Calculations on PbAu2O5 (P1) with r2SCAN+rVV10 yield an average volume per atom of 14 Å³ per atom.
With BEEF-vdW, we obtain for SrPdBi2O6 (R3) an average volume per atom of 16 Å³ per atom.